DFT results

- orthorhombic Al2 Co6 Cr1 Fe14 Mn1 (Pmm2): r2SCAN conventional cell volume 284.9 Å³, number of formula units Z 1, volume per atom 11.87 Å³
- Sr2Ga3 (Cmcm): PBEsol volume of the unit cell (Z = 4) 541.3 Å³
- rhombohedral K1 Li1 Nb2 Se6 (R32): PBEsol unit cell volume (hexagonal axes, 30 atoms) 708.3 Å³
- hexagonal Er1 H3 O3 (P6_3/m): MACE-MPA-0 (machine-learned potential) (remark: not the ground state) unit cell volume (Z = 2) 117.3 Å³, volume per atom 8.382 Å³
- bcc V: CHGNet 0.3.0 (machine-learned potential) cell volume V (2 atoms) 26.90 Å³
- monoclinic Al1 Na1 Np1 O5 (C2/c): r2SCAN conventional cell volume 444.2 Å³, number of formula units Z 4
- trigonal Cd3 Mg1 Te4 (P3m1): MACE-MPA-0 (machine-learned potential) cell volume (8 atoms) 290.8 Å³, volume per atom 36.35 Å³
- rhombohedral Ba1 Br1 N1 Sr1 (R3m): r2SCAN unit cell volume (hexagonal axes, Z = 3) 321.7 Å³, volume per atom 26.81 Å³
- Ga5AlPAs5 (P3m1): r2SCAN cell volume V 268.1 Å³, number of atoms in the cell 12
- rhombohedral In7 N1 Sb6 (R3m): SevenNet-l3i5 (machine-learned potential) cell volume V (hexagonal axes) 1402 Å³, number of atoms in the cell 42
- rhombohedral Au3 Cs2 K1 Sb2 (R-3m): r2SCAN+rVV10 cell volume V (hexagonal axes) 838.1 Å³, number of formula units Z 3
- orthorhombic ZnC2PH6Cl (Cmc2_1): r2SCAN+rVV10 unit cell volume 549.6 Å³, number of atoms in the cell 44, volume per atom 12.49 Å³
- monoclinic Au1 Se2 Sr1 (C2/m): r2SCAN (remark: doubtful: the cells may differ in a second way, such as a distortion that only some of them made, so their differences needn't come from the stated change) unit cell volume (Z = 2) 219.0 Å³, volume per atom 27.38 Å³
- orthorhombic LiCl·H2O (Pmma): r2SCAN+rVV10 unit cell volume 114.0 Å³, number of atoms in the cell 10, volume per atom 11.40 Å³
- NaAgLi2ZrO4 (Cm): PBEsol cell volume (18 atoms) 218.1 Å³, volume per atom 12.12 Å³
- monoclinic Hf2 S3 Se3 Zr1 (Cm): PBE+D3(BJ) unit-cell volume 414.5 Å³, number of formula units Z 2, volume per atom 23.03 Å³